First-principles data

crystal  symmetry  functional  reaction energy for release of solid selenium [eV per Se atom]  weight loss as selenium in the first decomposition step [%]
BiNaSe₂  R-3m, no. 166  r2SCAN+rVV10  1.04  30.4